{"compound": "alpha-plumbous fluoride", "space_group": "Pnma, #62", "method": "PBEsol", "cell volume V [Å³]": 188.8, "number of atoms in the cell": 12}
{"compound": "NaMgBO3", "space_group": "C2/c, #15", "method": "PBEsol", "cell volume V [Å³]": 239.5, "number of formula units Z": 4}
{"compound": "double perovskite barium magnesium tungstate", "method": "r2SCAN", "cell volume V [Å³]": 534.0, "number of formula units Z": 4}
{"compound": "barium diiodide", "space_group": "Fm-3m, #225", "method": "HSE06", "cell volume V [Å³]": 574.8, "number of formula units Z": 4}
{"compound": "lithium gallium ditelluride", "space_group": "R-3m, #166", "method": "PBEsol", "cell volume V (hexagonal axes) [Å³]": 286.1, "number of formula units Z": 3, "volume per atom [Å³]": 23.84}
{"compound": "TiVSi4", "space_group": "F222, #22", "method": "PBE", "cell volume V (24 atoms) [Å³]": 324.4, "volume per atom [Å³]": 13.52}
{"compound": "V2CrFe", "space_group": "Fm-3m, #225", "method": "PBEsol", "cell volume V (Z = 4) [Å³]": 184.8}
{"compound": "Cd3In2S6", "space_group": "Cm, #8", "method": "r2SCAN+rVV10", "cell volume V (Z = 2) [Å³]": 563.0}
{"compound": "Mg5SSe4", "space_group": "Immm, #71", "method": "PET-OMAD-S (machine-learned potential)", "cell volume V [Å³]": 392.7, "number of formula units Z": 2}
{"compound": "U2PtCu3Si4", "space_group": "P-4m2, #115", "method": "r2SCAN", "cell volume V [Å³]": 162.5, "number of atoms in the cell": 10, "volume per atom [Å³]": 16.25}
{"compound": "HI", "space_group": "P-4", "method": "r2SCAN+D4", "cell volume V [Å³]": 239.8, "number of formula units Z": 4}
{"compound": "Rh5In3", "space_group": "Cmmm, #65", "method": "r2SCAN", "cell volume V (Z = 2) [Å³]": 253.4}
{"compound": "W2AlInSe8", "space_group": "Cm", "method": "PBEsol", "cell volume V [Å³]": 523.4, "number of formula units Z": 2}
{"compound": "Cs2InCl5", "space_group": "I4mm, #107", "method": "PBEsol", "cell volume V (16 atoms) [Å³]": 562.2}
{"compound": "VCr3", "space_group": "Fm-3m, #225", "method": "BLYP", "cell volume V [Å³]": 196.8, "number of formula units Z": 4}
{"compound": "MgNiPCl", "space_group": "I-4m2, #119", "method": "PBE", "cell volume V (16 atoms) [Å³]": 286.6}
{"compound": "Ge2Si3C3", "space_group": "P3m1, #156", "method": "MS-PBEl", "cell volume V (Z = 1) [Å³]": 103.2}
{"compound": "Pd2Pt7Sb2Te6", "space_group": "Cm, #8", "method": "r2SCAN+rVV10", "cell volume V (34 atoms) [Å³]": 754.5}
{"compound": "HfMnCo", "space_group": "Imma, #74", "method": "PBEsol", "remark": "not the ground state", "cell volume V [Å³]": 159.7, "number of formula units Z": 4}
{"compound": "Ag4Ge", "space_group": "P4/nbm", "method": "PBEsol", "remark": "doubtful: two programs disagree under PBEsol", "cell volume V [Å³]": 175.4, "number of formula units Z": 2}
{"compound": "CaScAu2", "space_group": "P4/mmm, #123", "method": "r2SCAN", "cell volume V (Z = 1) [Å³]": 85.52, "volume per atom [Å³]": 21.38}
{"compound": "BaOsF6", "space_group": "R-3m, #166", "method": "r2SCAN", "cell volume V (hexagonal axes) [Å³]": 354.6, "number of formula units Z": 3, "volume per atom [Å³]": 14.77}
{"compound": "Pd15Sn4Bi", "space_group": "P4/mmm, #123", "method": "r2SCAN", "cell volume V [Å³]": 325.2, "number of formula units Z": 1, "volume per atom [Å³]": 16.26}
{"compound": "AlB2-type BaGa2", "method": "PBEsol", "cell volume V (3 atoms) [Å³]": 83.40}